{"compound": "CaY4AgAlBi", "space_group": "P21/m", "system": "neutral Bi vacancy", "method": "r2SCAN meta-GGA", "change in total cell magnetization due to one vacancy [μ_B]": 1.31}
{"compound": "monoclinic hafnium titanium nitride HfTi5N5", "space_group": "C2/m", "system": "neutral missing N atom", "method": "r2SCAN meta-GGA", "change in total cell magnetization due to one vacancy [μ_B]": 0.28}
{"compound": "hexagonal zinc tungsten nitride ZnWN2", "space_group": "P6_3/mmc", "system": "neutral missing Zn atom", "method": "r2SCAN meta-GGA", "change in total cell magnetization due to one vacancy [μ_B]": 0.00}
{"compound": "Cd5Se4S", "space_group": "Cmc21", "system": "neutral Cd vacancy", "method": "r2SCAN+rVV10", "change in total cell magnetization due to one vacancy [μ_B]": 0.00}
{"compound": "cubic CaCu3Ga2O12Sb2", "space_group": "Pn-3", "system": "neutral missing O atom", "method": "r2SCAN meta-GGA", "change in total cell magnetization due to one vacancy [μ_B]": 0.00}
{"compound": "monoclinic GeNaO5Ta", "space_group": "C2/c", "system": "neutral missing O atom", "method": "HSE06 hybrid DFT", "change in total cell magnetization due to one vacancy [μ_B]": 0.00}
{"compound": "tetragonal barium silver telluride BaAg4Te3", "space_group": "P4/mmm", "system": "neutral missing Ag atom", "method": "r2SCAN+rVV10", "change in total cell magnetization due to one vacancy [μ_B]": 0.00}
{"compound": "triclinic strontium molybdenum rhenium selenide SrMo4Re2Se8", "space_group": "P-1", "system": "neutral missing Se atom", "method": "r2SCAN meta-GGA", "change in total cell magnetization due to one vacancy [μ_B]": 0.00}
{"compound": "rhombohedral bismuth indium selenide BiInSe3", "space_group": "R3m", "system": "neutral missing Se atom", "method": "r2SCAN+rVV10", "change in total cell magnetization due to one vacancy [μ_B]": 0.00}
{"compound": "orthorhombic tungsten molybdenum gallium boride WMoGaB2", "space_group": "Pmmn", "system": "neutral missing Ga atom", "method": "r2SCAN meta-GGA", "change in total cell magnetization due to one vacancy [μ_B]": 0.00}
{"compound": "LiNiBO3", "space_group": "P-6", "system": "neutral O vacancy", "method": "r2SCAN+U", "change in total cell magnetization due to one vacancy [μ_B]": 0.00}
{"compound": "In3AsSe6", "space_group": "P-1", "system": "neutral Se vacancy", "method": "HSE06+D3", "change in total cell magnetization due to one vacancy [μ_B]": 0.00}
{"compound": "Ta29AsN50", "space_group": "Amm2", "system": "neutral N vacancy", "method": "r2SCAN meta-GGA", "change in total cell magnetization due to one vacancy [μ_B]": 0.00}
{"compound": "orthorhombic barium gadolinium copper selenide BaGdCuSe3", "space_group": "Cmcm", "system": "neutral missing Se atom", "method": "r2SCAN+rVV10", "change in total cell magnetization due to one vacancy [μ_B]": 0.00}
{"compound": "tetragonal Fe2MgO14Sr6W", "space_group": "P4/n", "system": "neutral missing O atom", "method": "r2SCAN+U", "change in total cell magnetization due to one vacancy [μ_B]": 2}
{"compound": "HfZrO", "space_group": "P21/c", "system": "neutral O vacancy", "method": "r2SCAN meta-GGA", "change in total cell magnetization due to one vacancy [μ_B]": 0.00}